Simulation summary

C8H14O12Sr2 in P2_1/c | r2SCAN+rVV10 and r2SCAN | conduction-band Fröhlich electron–phonon coupling constant: 7.95 | valence-band Fröhlich constant: 10.4 | effective longitudinal optical phonon frequency: 48 meV
a-B75N15Si10 (2.356 g/cm3) | r2SCAN+rVV10 (remark: a learned potential made the glass) | specific heat capacity in the harmonic approximation at 500 K: 1.45 kJ/(kg K) | specific heat capacity in the harmonic approximation at 600 K: 1.56 kJ/(kg K)
In2CdGeAs4(110) surface in I-42m, top layer As, then 2 In, from the bulk band edges | r2SCAN+rVV10 | surface ionisation energy: 5.00 eV
Im-3m Na (110) deposited on Pnma YAlO3 (100) | r2SCAN+rVV10 | minimum interfacial distance: 2.34 Å | interface dipole Δ: 0.07 eV